Calculated properties

At the r2SCAN+rVV10 level, I4Zr (No. 13) shows a volume of 41.0 Å³ per atom. At the r2SCAN level, Al2Ca5P6 (No. 55) shows an electron density of states mass of 0.81 m_e, an effective density of conduction states at 300 K of 1.8e+19 per cm³, a distance to the next conduction band of 0.00 eV, a hole mass of 0.65 m_e, a hole density of states mass of 2.8 m_e and an effective density of valence states at 300 K of 1.2e+20 per cm³. At the r2SCAN+rVV10 level, PRhSr2 (No. 160) shows an absorption of a small sphere in water (400 to 700 nm) of 41 μm²/μm³ and an absorption of a small sphere in water (700 to 1350 nm) of 6.0 μm²/μm³. According to r2SCAN, MgO6P2 (No. 15) (at 600 K) has a frequency below which heat is carried in 100 nm grains (50%) of 89 cm-1 and a frequency below which heat is carried in 100 nm grains (90%) of 526 cm-1. According to r2SCAN, PdSb2 (Pa-3) has a resistivity rise at 300 K of 0.35 % per K, a resistivity at 77 K of 6.6 μΩ cm, a resistivity of 8nm wire along best of three axes at 300 K of 75 μΩ cm, a current weighted mean free path at 300 K of 12 nm, a Drude lifetime at 300 K of 16 fs and an electronic thermal conductivity by Wiedemann Franz at 300 K of 21 W/(m K). According to r2SCAN+rVV10 shifted to the HSE06 gap, C10H18N2O3 (No. 4) has an onset of direct absorption at 1 per μm of 6.47 eV, a calculated onset above band gap of 0.01 eV, an onset of direct absorption at 10 per μm of 6.58 eV, a direct absorption at 589 nm of 0.00 per μm and an efficiency of an ideal solar cell 0.5 μm thick by direct absorption of 0.0 %. Measurements on unstrained BeO (hexagonal, P63mc) find a refractive index of 1.72 (at 589 nm). Measurements on unstrained BeO (wurtzite, P63mc) find an exciton binding energy of 175 meV. At the HSE06+BSE level, BeO (P42/mnm) (+3% biaxial strain in the (100) plane) shows a binding energy of the lowest direct exciton of 0.664 eV, an energy of the lowest bright exciton of 8.059 eV, an onset of strong absorption (10 per μm) of 7.910 eV, a reflectance at 589 nm of 7.585 %, a refractive index at 589 nm of 1.760 and a refractive index at 193 nm of 1.986. At the r2SCAN+U+rVV10 level, Mn5O12Ti (No. 12) shows a Curie temperature of 69 K, a mean field temperature of 160 K, a Curie Weiss temperature of 140 K, a magnon bandwidth of 45 meV, a spin wave stiffness of 19 meV Å² and an exchange stiffness of 0.59 pJ/m.